First-principles data

| Compound | Symmetry | Functional | Remark | E_C − E_F at the n-type dopability limit [eV] |
|---|---|---|---|---|
| AgCuS | Cmcm | r²SCAN with HSE06 band edges | only lower bounds | 0.58 |
| niobium dioxide | I4_1/a, tetragonal | r²SCAN with HSE06 band edges | - | -0.56 |
| CaHfO7Ti2 | P-1, triclinic | r²SCAN with HSE06 band edges | only lower bounds | 0.15 |
| C10H10N2S6Zn | C2/c, monoclinic | r²SCAN+rVV10 with HSE06 band edges | - | 0.70 |